Bi8Se (space group P-3m1, trigonal); r2SCAN+rVV10, from the optical spectrum; free-carrier plasma frequency ω_p 7.36 eV
Ca2LaAgCu2O6 (space group P4/mmm, tetragonal); r2SCAN, from the optical spectrum; free-carrier plasma frequency ω_p 3.97 eV
A15 Mo3Sn (space group Pm-3n); r2SCAN, from the optical spectrum; free-carrier plasma frequency ω_p 5.38 eV
CsCl-type LiHg (space group Pm-3m); r2SCAN+rVV10, from the optical spectrum; free-carrier plasma frequency ω_p 8.53 eV
MoBe2C2 (space group P-3m1, trigonal); r2SCAN, from the optical spectrum; free-carrier plasma frequency ω_p 4.00 eV
ScHfN2 (space group P63/mmc); r2SCAN, from the optical spectrum; free-carrier plasma frequency ω_p 4.00 eV
HfNi2Si3 (space group I4/mmm); r2SCAN, from the optical spectrum; free-carrier plasma frequency ω_p 3.78 eV
BaPd2Sn (space group Pmmn); r2SCAN, from the optical spectrum; free-carrier plasma frequency ω_p 4.10 eV
PrSi (space group Pnma); r2SCAN, from the optical spectrum; free-carrier plasma frequency ω_p 3.19 eV
Zr5Al3N (space group P63/mcm, hexagonal), wavelength: 920, thickness: 10; r2SCAN, from the optical spectrum; free-carrier plasma frequency ω_p 2.77 eV